Computed values

We ran r2SCAN+rVV10 on Ta2PTe2 (R-3m) and found that its E_above_hull is 87 meV per atom, its cohesive energy is 5.64 eV atom⁻¹, its N(E_F) is 0.38 per eV per atom, its unenhanced Sommerfeld coefficient γ is 4.50 mJ/(mol K²), its ρ is 9.32 g/cm^3 and its DFT+SOC formation energy is -0.579 eV atom⁻¹. When AuNa5O4 (C2/m) is calculated with r2SCAN meta-GGA, the heat capacity at constant volume (50 K) is 36 J/(mol K), the heat capacity at constant volume (100 K) is 100 J/(mol K), the heat capacity at constant volume (200 K) is 178 J/(mol K), the heat capacity at constant volume (298 K) is 210 J/(mol K), the heat capacity at constant volume (600 K) is 238 J/(mol K) and the heat capacity at constant volume (1000 K) is 245 J/(mol K). When GaZn3La2 (Fmmm) is calculated with r2SCAN meta-GGA, the E_above_hull is 26 meV per atom, the cohesive energy is 3.01 eV atom⁻¹, the N(E_F) is 0.67 per eV per atom, the unenhanced Sommerfeld coefficient γ is 9.54 mJ/(mol K²) and the ρ is 6.46 g/cm^3. We ran r2SCAN meta-GGA on RhTbSr3O6 (R-3c) and found that its heat capacity at constant volume (50 K) is 41 J/(mol K), its heat capacity at constant volume (100 K) is 109 J/(mol K), its heat capacity at constant volume (200 K) is 191 J/(mol K), its heat capacity at constant volume (298 K) is 229 J/(mol K), its heat capacity at constant volume (600 K) is 261 J/(mol K) and its heat capacity at constant volume (1000 K) is 270 J/(mol K). We ran r2SCAN meta-GGA on YSc4Si4 (P212121) and found that its E_above_hull is 15 meV per atom, its cohesive energy is 5.18 eV atom⁻¹, its N(E_F) is 0.74 per eV per atom, its unenhanced Sommerfeld coefficient γ is 15.75 mJ/(mol K²) and its ρ is 3.56 g/cm^3. When a sheet of Zr2VSe6 (R-3) (2 layers) is calculated with PBEsol+DMFT, the coefficient of the T-linear term in the electronic heat capacity is 61.632 mJ/(mol K²). When In5Pd2Y (Immm) is calculated with r2SCAN meta-GGA, the E_above_hull is 107 meV per atom, the cohesive energy is 3.53 eV atom⁻¹, the N(E_F) is 0.36 per eV per atom, the unenhanced Sommerfeld coefficient γ is 6.80 mJ/(mol K²) and the ρ is 8.19 g/cm^3. We ran r2SCAN meta-GGA on PbYH (P-6m2) and found that its E_above_hull is 0.0 meV per atom, its cohesive energy is 3.75 eV atom⁻¹, its N(E_F) is 0.22 per eV per atom, its unenhanced Sommerfeld coefficient γ is 1.56 mJ/(mol K²), its ρ is 8.15 g/cm^3 and its DFT+SOC formation energy is -0.681 eV atom⁻¹. When hcp palladium (Pd) is calculated with PET-OMAD-S (machine-learned potential), the entropy at 298.15 K is 36.63 J/(mol K). Measurements on Pd (Fm-3m) find a standard entropy of 37.57 J/(mol K) (298.15 K). When V2PtPdGa2 (P-6m2) is calculated with PBEsol+DMFT (remark: not the ground state), the coefficient of the T-linear term in the electronic heat capacity is 28.218 mJ/(mol K²). We ran r2SCAN+rVV10 on Pb3O(BO3)F (Pbcm) and found that its S_vib(50 K) is 47.7 J/(mol K), its S_vib(100 K) is 109.8 J/(mol K), its S_vib(200 K) is 202.5 J/(mol K), its S_vib(298 K) is 269.1 J/(mol K), its S_vib(600 K) is 403.2 J/(mol K) and its S_vib(1000 K) is 511.2 J/(mol K). When ScRh4ZnIn2 (P4/mmm) is calculated with r2SCAN meta-GGA, the E_above_hull is 0.0 meV per atom, the cohesive energy is 4.74 eV atom⁻¹, the N(E_F) is 0.17 per eV per atom, the unenhanced Sommerfeld coefficient γ is 3.28 mJ/(mol K²) and the ρ is 10 g/cm^3. We ran r2SCAN meta-GGA on ZrHf3C2Sb2 (P3m1) and found that its E_above_hull is 56 meV per atom, its cohesive energy is 6.49 eV atom⁻¹, its N(E_F) is 0.44 per eV per atom, its unenhanced Sommerfeld coefficient γ is 8.32 mJ/(mol K²), its ρ is 10.6 g/cm^3 and its DFT+SOC formation energy is -0.850 eV atom⁻¹. We ran PBEsol+DMFT on Ni5Ge (Cmmm) and found that its coefficient of the T-linear term in the electronic heat capacity is 31.752 mJ/(mol K²). When In2Hf5 (C2/m) is calculated with r2SCAN meta-GGA, the E_above_hull is 49 meV per atom, the cohesive energy is 5.38 eV atom⁻¹, the N(E_F) is 0.83 per eV per atom, the unenhanced Sommerfeld coefficient γ is 13.72 mJ/(mol K²), the ρ is 12.09 g/cm^3 and the DFT+SOC formation energy is -0.153 eV atom⁻¹. When Ga3AuY2 (Cm) is calculated with r2SCAN meta-GGA, the E_above_hull is 40 meV per atom, the cohesive energy is 4.17 eV atom⁻¹, the N(E_F) is 0.45 per eV per atom, the unenhanced Sommerfeld coefficient γ is 6.36 mJ/(mol K²), the ρ is 7.94 g/cm^3 and the DFT+SOC formation energy is -0.821 eV atom⁻¹.